First-principles data

Sc2SiS (R-3m), temperature: 300
functional: Boltzmann equation in the hybrid HSE06
remark: without scattering by electrons; metallic, and in good metals electrons carry most of the heat; the lattice part leaves out scattering by electrons, so may be too high
mean lattice thermal conductivity at 300 K by the Boltzmann equation in HSE06: 14.47 W/(m K)
lattice thermal conductivity in HSE06 at 300 K in the worst direction: 14.35 W/(m K)
ratio of the lattice thermal conductivity in HSE06 at 300 K in the best direction to that in the worst: 1.03

BiTaO4 (P-1), temperature: 300
functional: Boltzmann equation in the hybrid HSE06
mean lattice thermal conductivity at 300 K by the Boltzmann equation in HSE06: 1.94 W/(m K)
lattice thermal conductivity in its worst direction at 300 K by the Boltzmann equation in HSE06: 1.73 W/(m K)
ratio of the best direction's lattice thermal conductivity to the worst's at 300 K by the Boltzmann equation in HSE06: 1.28
mean width of the phonons, as a share of their frequency, at 300 K by the Boltzmann equation in HSE06: 4.10 %
share of the lattice thermal conductivity that is tunnelling between modes at 300 K by the Boltzmann equation in HSE06: 32.73 %

PtSnO4 (I41md), temperature: 300
functional: Boltzmann equation in the hybrid HSE06
mean lattice thermal conductivity at 300 K by the Boltzmann equation in HSE06: 35.85 W/(m K)
lattice thermal conductivity in its worst direction at 300 K by the Boltzmann equation in HSE06: 29.52 W/(m K)
ratio of the best direction's lattice thermal conductivity to the worst's at 300 K by the Boltzmann equation in HSE06: 1.64
mean width of the phonons, as a share of their frequency, at 300 K by the Boltzmann equation in HSE06: 0.52 %
share of the lattice thermal conductivity that is tunnelling between modes at 300 K by the Boltzmann equation in HSE06: 1.22 %

Be3V2O8 (P-4), temperature: 300
functional: Boltzmann equation in the hybrid HSE06
mean lattice thermal conductivity at 300 K by the Boltzmann equation in HSE06: 18.56 W/(m K)
lattice thermal conductivity in HSE06 at 300 K in the worst direction: 18.5 W/(m K)
ratio of the best direction's lattice thermal conductivity to the worst's at 300 K by the Boltzmann equation in HSE06: 1.00
mean width of the phonons, as a share of their frequency, at 300 K by the Boltzmann equation in HSE06: 0.84 %
share of the lattice thermal conductivity that is tunnelling between modes at 300 K by the Boltzmann equation in HSE06: 1.34 %

spinel MgGa2O4 (Fd-3m), temperature: 300
functional: Boltzmann equation in the hybrid HSE06
mean lattice thermal conductivity at 300 K by the Boltzmann equation in HSE06: 22.40 W/(m K)
lattice thermal conductivity in HSE06 at 300 K in the worst direction: 22.4 W/(m K)
ratio of the best direction's lattice thermal conductivity to the worst's at 300 K by the Boltzmann equation in HSE06: 1.00
mean width of the phonons, as a share of their frequency, at 300 K by the Boltzmann equation in HSE06: 1.49 %
share of the lattice thermal conductivity that is tunnelling between modes at 300 K by the Boltzmann equation in HSE06: 3.65 %
experiment: thermal conductivity 16.26 W/(m K) (spinel, single crystal, 298 K)

Mg2TaVO6 (R3), temperature: 300, grain: 50
functional: Boltzmann equation in the hybrid HSE06
remark: without scattering by spins
mean lattice thermal conductivity at 300 K by the Boltzmann equation in HSE06: 4.05 W/(m K)
lattice thermal conductivity in its worst direction at 300 K by the Boltzmann equation in HSE06: 3.80 W/(m K)
ratio of the best direction's lattice thermal conductivity to the worst's at 300 K by the Boltzmann equation in HSE06: 1.10
mean lattice thermal conductivity in HSE06 at 300 K in grains of 50 nm: 2.5 W/(m K)